Calculated properties

tetragonal ordered In0.25Ga0.5Al0.25Sb [P-42m, tetragonal], +1% (001) biaxial strain by SevenNet-l3i5 (machine-learned potential) (remark: without LO-TO splitting) -> top optical phonon 256 cm⁻¹
monoclinic ScAlGe [P2_1/m, monoclinic] by r²SCAN+SOC -> density of states within about 0.4 eV of the Fermi level 0.315 states/eV per atom
α-PbO2-type SnO2 [Pbcn], Co on Sn's site by r²SCAN with HSE06 band edges (remark: further charges may be stable) -> unpaired electrons (charge +2) 3, unpaired electrons (charge +1) 2, unpaired electrons (charge 0) 1
trigonal Hg3Zn3S5Se [P3m1, trigonal] by GGA-PBEsol -> calculated smallest direct gap 0.293 eV
RbAgPbF6 [P312] by optB88-vdW (remark: doubtful: it relaxed to a cell whose proportions differ from the given one's by over 8%) -> mean electron mass 1.06 electron masses
tetragonal Ca2Ag3AuGa4 [P-4m2, tetragonal] by r²SCAN -> mean Bader basin volume (Ca) 14.9 Å³, mean Bader basin volume (Ag) 23.8 Å³, mean Bader basin volume (Au) 26.0 Å³, mean Bader basin volume (Ga) 19.3 Å³
orthorhombic Ba2Pd2Bi [Immm, orthorhombic] by r²SCAN+rVV10 -> reflectance (450 nm) 40 %, reflectance (550 nm) 41 %, reflectance (633 nm) 43 %, reflectance (650 nm) 42 %
Mg2ZnSeS2 [Cmc21], Mg vacancy by HSE -> transition level above valence band (+2/0) 1.10 eV, transition level below conduction band (+2/0) 2.71 eV, transition level above valence band (0/-1) 1.46 eV, transition level below conduction band (0/-1) 2.35 eV, transition level above valence band (-1/-2) 1.53 eV, transition level below conduction band (-1/-2) 2.28 eV
Ag2SnSiS4 [Pmn21] by r²SCAN shifted to the HSE06 gap -> calculated onset above band gap 0.52 eV, onset of direct absorption at 10 per μm 3.05 eV, direct absorption at 589 nm 0.00 per μm, efficiency of an ideal solar cell 0.5 μm thick by direct absorption 4.4 %
monoclinic FeW(PO4)2 [P2_1/m, monoclinic] by HSE -> sizes of the largest moments within atomic spheres (Fe) 3.37 μB, sizes of the largest moments within atomic spheres (W) 0.94 μB
rhombohedral V4Cr3 [R-3m, rhombohedral] by r²SCAN (remark: The state that began with all its spins parallel has lost its moments, and lies 16 meV per spin above this order in r2SCAN, which is far less than parallel spins do in the model. So its spins don't follow the model, and none of these values can be relied on) -> mean field temperature 1570 K, Curie Weiss temperature -1990 K, fastest magnon speed 57 km/s
cubic Rb2LiUCl6 [Fm-3m, cubic] by r²SCAN+U -> mean Bader basin volume (Rb) 31.1 Å³, mean Bader basin volume (Li) 3.7 Å³, mean Bader basin volume (U) 21.0 Å³, mean Bader basin volume (Cl) 34.7 Å³